Compound, Symmetry, Functional, Result
Si3Ge5, No. 215, r²SCAN, conventional cell volume (8 atoms) 173.3 Å³
Rb5Ce2F12, No. 12, r2SCAN+U, unit cell volume 769.1 Å³; number of formula units Z 2
Hg2Cd2S2TeSe, P4/mmm, r2SCAN+D3(BJ), volume of the unit cell 183.8 Å³; number of atoms in the cell 8
B2 ZrRu, No. 221, PBE, volume of the unit cell (Z = 1) 34.96 Å³
ScCrC2, No. 59, r²SCAN, volume of the unit cell 165.1 Å³; number of atoms in the cell 16; volume per atom 10.32 Å³
PbTiS3, No. 62, r²SCAN, unit cell volume (20 atoms) 442.0 Å³
Mg2CdZnS4, No. 160, PET-MAD-S 1.6 (machine-learned potential), unit cell volume (hexagonal axes) 430.3 Å³; number of atoms in the cell 24; volume per atom 17.93 Å³
zinc-blende GaN, F-43m, PBEsol, unit-cell volume 92.43 Å³; number of atoms in the cell 8